First-principles data

[r²SCAN] orthorhombic Na₂NiMnO₄ (Imma, #74): maximum magnetic moment on an individual atom = 2.54 Bohr magnetons, net magnetization = 0.15 T, ferromagnetic stabilization energy relative to the lowest competing magnetic order = -54.3 meV per magnetic atom
[r2SCAN+U] cubic TiV₂O₄ (Fd3̄m, #227): maximum magnetic moment on an individual atom = 2.13 Bohr magnetons, net magnetization = 0.00 T, ferromagnetic stabilization energy relative to the lowest competing magnetic order = -210 meV per magnetic atom
[r2SCAN+U] K3CoFeO5 (P1): maximum magnetic moment on an individual atom = 3.48 Bohr magnetons, net magnetization = 0.00 T, ferromagnetic stabilization energy relative to the lowest competing magnetic order = -406.2 meV per magnetic atom
[r²SCAN] tetragonal BaEu₂SiO₅ (I4/mcm, #140): maximum magnetic moment on an individual atom = 6.74 Bohr magnetons, net magnetization = 1.24 T, ferromagnetic stabilization energy relative to the lowest competing magnetic order = 2 meV per magnetic atom
[r2SCAN+U] tetragonal MnOF₂ (I4/mcm, #140): maximum magnetic moment on an individual atom = 2.87 Bohr magnetons, net magnetization = 0.68 T, absolute DOS spin polarization at EF = 100 %, ferromagnetic stabilization energy relative to the lowest competing magnetic order = 111 meV per magnetic atom
[r²SCAN] tetragonal Tl₃Mn₄F₁₃ (I4/mmm, #139): maximum magnetic moment on an individual atom = 4.14 Bohr magnetons, net magnetization = 0.00 T, absolute DOS spin polarization at EF = 0.0 %, ferromagnetic stabilization energy relative to the lowest competing magnetic order = -4.1 meV per magnetic atom
[r2SCAN+rVV10] orthorhombic Gd₃BiO₄I₄ (Amm2, #38) (remark: the magnetic order is undecided): maximum magnetic moment on an individual atom = 6.86 Bohr magnetons, net magnetization = 0.00 T, ferromagnetic stabilization energy relative to the lowest competing magnetic order = -3 meV per magnetic atom
[r²SCAN] tetragonal La₂Fe₃Co₃Ge₂ (P4̄m2, #115): maximum magnetic moment on an individual atom = 2.87 Bohr magnetons, net magnetization = 0.80 T, absolute DOS spin polarization at EF = 43 %, ferromagnetic stabilization energy relative to the lowest competing magnetic order = 19.2 meV per magnetic atom
[r²SCAN] Li2ZrV2O5 (P-1): maximum magnetic moment on an individual atom = 1.98 Bohr magnetons, ferromagnetic stabilization energy relative to the lowest competing magnetic order = -300.6 meV per magnetic atom
[r²SCAN] V5Si3 (P63/mcm) (remark: the magnetic order is undecided): maximum magnetic moment on an individual atom = 0.73 Bohr magnetons, net magnetization = 0.21 T, absolute DOS spin polarization at EF = 3 %
[r²SCAN] LiSrCu2F7 (P1) (remark: the magnetic order is undecided): maximum magnetic moment on an individual atom = 0.76 Bohr magnetons, net magnetization = 0.00 T, ferromagnetic stabilization energy relative to the lowest competing magnetic order = -24.4 meV per magnetic atom
[r2SCAN+U] orthorhombic CrSbO₄ (Cmmm, #65): maximum magnetic moment on an individual atom = 2.44 Bohr magnetons, net magnetization = 0.00 T, ferromagnetic stabilization energy relative to the lowest competing magnetic order = -2 meV per magnetic atom
[r²SCAN] tetragonal Ni₅H (I4/m, #87): maximum magnetic moment on an individual atom = 0.71 Bohr magnetons, net magnetization = 0.67 T, absolute DOS spin polarization at EF = 78 %, ferromagnetic stabilization energy relative to the lowest competing magnetic order = 50 meV per magnetic atom
[r2SCAN+U] orthorhombic BaFe₂O₄ (Ama2, #40): maximum magnetic moment on an individual atom = 3.66 Bohr magnetons, net magnetization = 0.00 T, ferromagnetic stabilization energy relative to the lowest competing magnetic order = -318 meV per magnetic atom; vs experiment: BaFe2O4 (Cmc21): ordered moment 4.58 μB (for Fe)
[r2SCAN+rVV10] tetragonal TlCu₂PtO₄ (I4/mmm, #139): maximum magnetic moment on an individual atom = 0.49 Bohr magnetons, net magnetization = 0.00 T, absolute DOS spin polarization at EF = 0.0 %, ferromagnetic stabilization energy relative to the lowest competing magnetic order = -61 meV per magnetic atom
[r2SCAN+U] cubic Cs₂HgMnF₆ (Fm3̄m, #225): maximum magnetic moment on an individual atom = 4.22 Bohr magnetons, net magnetization = 0.00 T, ferromagnetic stabilization energy relative to the lowest competing magnetic order = -16 meV per magnetic atom
[r2SCAN+rVV10] cubic K₂NiRuH₆ (Fm3̄m, #225): maximum magnetic moment on an individual atom = 1.29 Bohr magnetons, net magnetization = 0.00 T, ferromagnetic stabilization energy relative to the lowest competing magnetic order = -119.2 meV per magnetic atom
[r²SCAN] tetragonal GdNi₂B₂ (I4/mmm, #139): maximum magnetic moment on an individual atom = 7.12 Bohr magnetons, net magnetization = 1.53 T, absolute DOS spin polarization at EF = 27 %, ferromagnetic stabilization energy relative to the lowest competing magnetic order = 46 meV per magnetic atom
[r2SCAN+rVV10] tetragonal Ca₃In₂N₃ (I4/mmm, #139) (remark: the magnetic order is undecided): maximum magnetic moment on an individual atom = 0.46 Bohr magnetons, net magnetization = 0.04 T, absolute DOS spin polarization at EF = 59 %, ferromagnetic stabilization energy relative to the lowest competing magnetic order = -0.1 meV per magnetic atom
[r²SCAN] cubic ScCo₂Al (Fm3̄m, #225) (remark: the magnetic order is undecided): maximum magnetic moment on an individual atom = 0.64 Bohr magnetons, net magnetization = 0.00 T, absolute DOS spin polarization at EF = 0.0 %, ferromagnetic stabilization energy relative to the lowest competing magnetic order = -1.2 meV per magnetic atom
[GGA-PBE] tetragonal K₃Fe₂Si₂O₈ (P4̄, #81): maximum magnetic moment on an individual atom = 3.39 Bohr magnetons, net magnetization = 0.00 T, absolute DOS spin polarization at EF = 0.0 %, ferromagnetic stabilization energy relative to the lowest competing magnetic order = -10 meV per magnetic atom
[r2SCAN+rVV10] spinel Co₂VO₄: maximum magnetic moment on an individual atom = 2.26 Bohr magnetons, net magnetization = 0.82 T, absolute DOS spin polarization at EF = 100 %, ferromagnetic stabilization energy relative to the lowest competing magnetic order = 26 meV per magnetic atom; vs experiment: saturation moment per atom 0.03 μB (spinel)
[r²SCAN] FeCo7H (F-43m): maximum magnetic moment on an individual atom = 3.05 Bohr magnetons, net magnetization = 1.98 T, absolute DOS spin polarization at EF = 54 %, ferromagnetic stabilization energy relative to the lowest competing magnetic order = 213 meV per magnetic atom
[r²SCAN] orthorhombic CaPbFe₂O₅ (Amm2, #38): maximum magnetic moment on an individual atom = 3.57 Bohr magnetons, net magnetization = 0.00 T, ferromagnetic stabilization energy relative to the lowest competing magnetic order = -359 meV per magnetic atom